Calculated properties

CrSeS in P-6m2 / DFT-r2SCAN / Curie Weiss temperature: -1020 K
Rb3Se2S in P-62m, No. 189 / r2SCAN+rVV10 / mean Bader charge (Rb): 0.79 e / mean Bader charge (Se): -0.79 e / mean Bader charge (S): -0.80 e